Computed values

two-layer pseudowollastonite (calcium metasilicate) by a photodiode's simulation (drift-diffusion, with HSE06's gap and AMSET on r2SCAN's bands) → QE at 248 nm 0.00 %